Computed values

Formula & Symmetry & Case & Theory & Remark & Result & expt. \\
\hline
LiGe2N3 & Cmc21 & - & r2SCAN & - & electronic permittivity 4.81; ionic permittivity 4.30; refractive index 2.19; birefringence 0.062; reflectance below the gap 0.140; electronic polarisability 8.87 Å³ per formula unit & - \\
Zn3MgBa & P42/mmc & - & r2SCAN & - & absorption of a small sphere in water (400 to 700 nm) 19 μm²/μm³; absorption of a small sphere in water (700 to 1350 nm) 6.2 μm²/μm³ & - \\
a-HfO2–CoHf interface & - & - & r2SCAN & a learned potential made the glass; this method failed a lab check: effective work function on HfO₂ & effective work function 3.656 eV & - \\
PbCl4 & C2/c & pressure: 3 GPa & rVV10 & - & computed smallest direct gap 0.975 eV & - \\
ordered Ga0.5Al0.5As0.5P0.5 & R3m & for T = 600 K & r2SCAN & - & frequency below which heat is carried in 100 nm grains (50%) 90 cm-1; frequency below which heat is carried in 100 nm grains (90%) 158 cm-1 & - \\
W & Im-3m & - & r2SCAN & - & shear modulus 162 GPa; Young's modulus 417 GPa; Poisson ratio 0.28; density 19.2 g/cm³; hydrostatic bulk modulus 322 GPa; universal anisotropy index 0.02 & shear modulus = 160 GPa (isotropic-solid value), Young's modulus = 405 GPa (293 K), Poisson's ratio = 0.278 (isotropic-solid value), density = 19.3 g/cm³ (bulk), bulk modulus = 299 GPa (single crystal, from elastic constants) \\
Ca2La2Sb2N & I4/mmm & - & r²SCAN+rVV10 & - & states at Fermi level with spin-orbit coupling 0.47 per eV per atom & - \\
YLiRb2F6 & Fm-3m & - & HSE12 & - & computed smallest direct gap 9.967 eV & - \\
ScPbNaCl6 & P-31c & - & r2SCAN & - & r2SCAN gap without the coupling 3.99 eV & - \\
Zr & Fmmm & spin-restricted & r2SCAN & - & density 6.49 g/cm³; cohesive energy 5.58 eV/atom; states at Fermi level 0.793 per eV per atom & Zr (hcp, P63/mmc): cohesive energy = 146 kcal/mol (heat of sublimation); Zr (hexagonal, P63/mmc): density = 6.51 g/cm³ (298 K) \\
MoPuO6 & P21/c & - & r²SCAN+U & - & net magnetic moment 0.00 μB/atom & - \\
InPd7Sb2P2 & I4/mmm & - & r2SCAN & - & states at Fermi level with spin-orbit coupling 0.32 per eV per atom & - \\
Cu2HgSiTeS3 & Cm & self-trapped electron & r2SCAN & no self-trapped carrier was found & trapping energy 0.00 eV & - \\
MoVGe4 & Cmmm & - & WC & - & computed band gap 0.00 eV & - \\
YAuSnTe3 & Cmcm & - & r²SCAN+rVV10 & - & electrons per atom (filled shells, Y 4d) 2.0; electrons per atom (filled shells, Au 5d) 9.7; band centre from the Fermi level (filled shells, Au 5d) -4.60 eV; electrons per atom (filled shells, Sn 5s) 1.9; band centre from the Fermi level (filled shells, Sn 5s) -6.59 eV; electrons per atom (filled shells, Sn 5p) 1.8 & - \\
CrAgF4 & Pmna & - & r²SCAN+U & - & electron mass (along c) 1.4 m_e; electron mass (along a) 1.6 m_e & - \\
Ca2Na2CsF7 & I4/mmm & - & r²SCAN + SOC & - & valence spin splitting 0.00 meV; valence spin splitting coefficient α 0.00 eV Å; conduction spin splitting 0.00 meV; conduction spin splitting coefficient α 0.00 eV Å & - \\
Ba3Ga2ZrO8 & P-3m1 & (11-22) surface, ending in Ga over BaO & r2SCAN & - & empty surface states below conduction bottom 1.02 eV; tensile surface stress averaged over directions 0.3 N/m & - \\
I41md TaP(101) on P-1 In4Sn3O12(01-1) & - & - & r²SCAN+rVV10 & this method failed a lab check: work of separation & work of separation 2.95 J/m² & - \\
CB4Cl6O & R3m & - & HSE06+D3 & doubtful: two programs disagree under rVV10 & shortest distance from C to its first shell of neighbours 1.132 Å; longest distance from C to its first shell of neighbours 1.132 Å & - \\
YZr2Co3 & P4/mmm & - & r2SCAN & - & permittivity at 633 nm (ε1) 11; permittivity at 633 nm (ε2) 17 & - \\
Zn2CoTi & Pmmn & - & r2SCAN & - & states at the Fermi level 0.41 per eV per atom & - \\
ZnSnS2O8 & R-3 & - & r2SCAN & - & mean Bader basin volume (Zn) 8.6 Å³; mean Bader basin volume (Sn) 19.4 Å³; mean Bader basin volume (S) 3.4 Å³; mean Bader basin volume (O) 13.3 Å³ & - \\
Ni2AcLaSb2 & P-3m1 & - & r2SCAN & - & field gradient Vzz (Ni) 5.42 ×10²¹ V/m²; field gradient's asymmetry (Ni) 0.00; quadrupole coupling size (Ni) 21.2 MHz; highest NQR line (Ni) 10.6 MHz; field gradient Vzz (Sb) -4.64 ×10²¹ V/m²; field gradient's asymmetry (Sb) 0.00 & - \\
NiHoSb2 & P4/nmm & - & r2SCAN & - & states at Fermi level with spin-orbit coupling 0.54 per eV per atom & - \\
Ta2TiWSi4 & Pmm2 & - & r2SCAN & doubtful & lattice constant c 5.059 Å & - \\
Ir7Ni2Y3 & R-3m & - & r2SCAN & - & permittivity at 633 nm (ε1) -7.3; permittivity at 633 nm (ε2) 31 & - \\
AcY2Na3S6 & C2/m & - & r2SCAN & - & hole mass (normal to the ab plane) 0.91 m_e; hole mass (along a) 2.5 m_e; hole mass (along b) 2.6 m_e & - \\
AlMn2V6 & C2/m & - & r2SCAN & - & states at the Fermi level 0.90 per eV per atom & - \\
Ag3Na2RbAs2 & R-3m & - & r²SCAN+rVV10 & - & electrons per atom (filled shells, Rb 4p) 6.0; band centre from the valence band top (filled shells, Rb 4p) -11.80 eV; electrons per atom (filled shells, Ag 4d) 9.8; band centre from the valence band top (filled shells, Ag 4d) -4.63 eV; electrons per atom (filled shells, As 4s) 1.8; band centre from the valence band top (filled shells, As 4s) -10.29 eV & - \\
SnSrBa2O & Imma & - & r²SCAN+rVV10 & - & sunlight absorbed by an opaque piece 63 %; daylight through a 10 nm film 40 %; width of hyperbolic range 0.00 eV; mean interband ε2 from 800 to 2500 nm 9.8 & - \\
BiIrTe & P213 & electrons & HSE06 + SOC & - & highest power factor over relaxation time (300 K) 20 ×10¹⁰ W/(m K² s); highest power factor over relaxation time (600 K) 61 ×10¹⁰ W/(m K² s); highest power factor over relaxation time (900 K) 100 ×10¹⁰ W/(m K² s) & - \\